| Compound | Symmetry | Theory | Unit cell volume (32 atoms) [Å³] |
|---|---|---|---|
| monoclinic Ga₈As₅Sb₃ | Cm | PET-OMAD-S (machine-learned potential) | 794.2 |